Simulation summary

According to HISS, CoPd2Ni (P4/mmm) (remark: doubtful: it relaxed to a cell whose proportions differ from the given one's by over 8%) has a unit-cell volume (4 atoms) of 55.35 Å³.
At the r²SCAN level, Au3NaPt2 (#191) shows a unit-cell volume of 117.0 Å³ and a number of atoms in the cell of 6.
At the r²SCAN level, Al2N4SiZn (#4) shows a unit-cell volume of 330.9 Å³, a number of formula units Z of 4 and a volume per atom of 10.34 Å³.
According to vdW-DF3-opt1, ullmannite-type BiIrS has a unit-cell volume of 235.4 Å³ and a number of formula units Z of 4.
According to r²SCAN, MnSi2Zr2 (#12) has a unit-cell volume (Z = 4) of 336.4 Å³.
According to PBEsol, diamond-cubic Ge (#227) has a unit-cell volume of 183.9 Å³ and a number of atoms in the cell of 8.
According to PBEsol, AsIn3N2 (#44) has a unit-cell volume of 227.1 Å³ and a number of atoms in the cell of 12.
According to PET-OMAD-S (machine-learned potential), La3BiTe2 (C2/m) has a unit-cell volume of 403.2 Å³, a number of atoms in the cell of 12 and a volume per atom of 33.60 Å³.
According to PET-OMAD-S (machine-learned potential), Pb3SnTe4 (P4/mmm) has a unit-cell volume (8 atoms) of 263.0 Å³.
According to rev-vdW-DF2, Hf2TiSSe5 (P1) has a unit-cell volume of 209.9 Å³ and a number of formula units Z of 1.
At the PBEsol level, AlHg2Mg2 (#143) shows a unit-cell volume of 598.2 Å³ and a number of atoms in the cell of 30.
According to MACE-MPA-0 (machine-learned potential), BaCa2Cu2In2 (#166) (remark: doubtful: it relaxed to a cell whose proportions differ from the given one's by over 8%) has a unit-cell volume (hexagonal axes, Z = 3) of 613.3 Å³.
According to r²SCAN, Ag4Pt7 (#12) has a unit-cell volume (22 atoms) of 348.8 Å³.
According to r²SCAN+rVV10, GeLaSe3 (#14) has a unit-cell volume (Z = 4) of 531.2 Å³.
According to PBEsol, ClISe (#148) has a unit-cell volume (hexagonal axes, Z = 18) of 2153 Å³ and a volume per atom of 39.87 Å³.
At the PBE level, ErPrMn4Co13 (Cm) shows a unit-cell volume of 499.7 Å³ and a number of atoms in the cell of 38.
According to EAM (force field), Mo7Ni (#123) has a unit-cell volume (8 atoms) of 122.2 Å³.
According to MS-B86bl, Ca2S4Si (#11) has a unit-cell volume (14 atoms) of 327.2 Å³.
According to r²SCAN+rVV10, FeGe2ScZr (#12) has a unit-cell volume of 333.5 Å³ and a number of atoms in the cell of 20.
According to PBEsol, CuScSrTe3 (#63) has a unit-cell volume (Z = 4) of 639.7 Å³.
According to r²SCAN, CdPbSeTe (#10) has a unit-cell volume (8 atoms) of 230.9 Å³.
At the r²SCAN level, BIn2 (#12) shows a unit-cell volume of 2991 Å³ and a number of formula units Z of 48.
At the vdW-DF3-opt1 level, SeZn (#36) shows a unit-cell volume of 177.7 Å³ and a number of formula units Z of 4.
At the r²SCAN+SOC level, In3N2PY6 (#12) shows a unit-cell volume (24 atoms) of 546.4 Å³.